First-principles data

amorphous Si–P–B–Al–O (21.2 at.% Si, 6.6 at.% P, 3 at.% B, 2.3 at.% Al and 66.9 at.% O) was studied in r2SCAN+rVV10 (remark: a learned potential made the glass), where its harmonic heat capacity (100 K) equals 0.267 J/(g K), its harmonic heat capacity (150 K) equals 0.417 J/(g K), its harmonic heat capacity (200 K) equals 0.544 J/(g K), its harmonic heat capacity (250 K) equals 0.652 J/(g K), its harmonic heat capacity (300 K) equals 0.743 J/(g K) and its harmonic heat capacity (400 K) equals 0.884 J/(g K).
orthorhombic barium tetratitanate in No. 59 was studied in r2SCAN, averaged at 300 K, over all directions, where its mean hole mass equals 5.91 mₑ.
monoclinic Sc3BiS6 in No. 11 was studied in AMSET without the carriers' screening of phonons (r2SCAN's bands fitted to HSE06's, with spin-orbit coupling), where its share of polar phonons in the pure crystal's scattering of holes at 900 K equals 99 %, its ratio of the best axis's peak power factor with holes at 900 K by AMSET to the worst axis's at that doping equals 18.1, its peak power factor with holes at 900 K by AMSET along the best axis equals 9.4 μW/(cm K²), its conductivity with 10¹⁹ holes per cm³ at 900 K by AMSET equals 3 S/cm and its mobility with 10¹⁹ holes per cm³ at 900 K by AMSET equals 2 cm²/(V s).
Within OFR2, a neutral Sn vacancy in monoclinic SnHgCu2Se3Te in No. 8 (32-atom host supercell, chemical potentials taken from the elemental phases) (remark: doubtful: it includes the strain energy of another functional's geometry) is found to have a formation energy of 2.44 eV.
A two-dimensional crystal of MnSeTe (bilayer, parallel stacking, Se over Se) was studied in mTASK, where its density of states within about 0.2 eV of the Fermi level equals 0.387 states/eV per atom, its spin polarisation near the Fermi level equals 75.35 % and its largest spin moment on one atom equals 3.999 μB.
Within r2SCAN+U shifted to the HSE06 gap, Li2MnO2F in P-1 is found to have an onset of direct absorption at 1 per μm of 3.52 eV, a calculated onset above band gap of 0.06 eV, an onset of direct absorption at 10 per μm of 5.14 eV, a direct absorption at 589 nm of 0.00 per μm and an efficiency of an ideal solar cell 0.5 μm thick by direct absorption of 1.2 %.
rhombohedral K3SbSeS3 in No. 161 was studied in r2SCAN + spin-orbit coupling, where its valence spin splitting equals 0.00 meV and its conduction spin splitting equals 0.00 meV.
Within r2SCAN+rVV10, amorphous SnSe (atomic ratio Sn:Se = 15:85) (remark: a learned potential made the glass) is found to have a harmonic heat capacity (100 K) of 0.215 J/(g K), a harmonic heat capacity (150 K) of 0.250 J/(g K), a harmonic heat capacity (200 K) of 0.267 J/(g K), a harmonic heat capacity (250 K) of 0.276 J/(g K), a harmonic heat capacity (300 K) of 0.281 J/(g K) and a harmonic heat capacity (400 K) of 0.286 J/(g K).
Within BLYP+D3(BJ)-ATM, cubic Zn3BeTe4 in No. 215 is found to have a lowest optical phonon at the zone centre (negative if imaginary) of 52.31 cm⁻¹, a mean electronic relative permittivity of 8.370, a long-wavelength refractive index (mean over directions) of 2.893 and a birefringence (extraordinary less ordinary index) of 0.000.
Within r²SCAN, ScRhZn2 in I4/mmm is found to have a nearest neighbours (Sc–Rh) of 2.74 Å and a nearest neighbours (Zn–Zn) of 2.74 Å.
Mn3FeZn2Al2 in Fmmm was studied in r2SCAN-L, where its net magnetic moment equals 1.33 μB/atom.
tetragonal AlGaNi2Fe2Mn2 in No. 115 was studied in r2SCAN + spin-orbit coupling, where its orbital moments (spins along b, Ni) equals 0.024 μB and its orbital moments (spins along a, Ni) equals 0.024 μB.
Within r²SCAN, the tetragonal WAl2O6(001) surface in No. 136 (AlO2 termination above WO2, from the bulk band edges) is found to have a surface electron affinity of 3.62 eV.
orthorhombic AgRhRu2 in No. 47 was studied in GGA-PBEsol (remark: without LO-TO splitting), where its highest zone-center phonon frequency equals 217 cm-1.
Ga2TaNbO8 in Cm was studied in BEEF-vdW (remark: doubtful), where its hole mass (harmonic mean over directions) equals 2.979 m_e.
triclinic NpRhPr2O8 in No. 2 was studied in HSE (remark: 4f levels left out), where its calculated least direct gap equals 1.69 eV.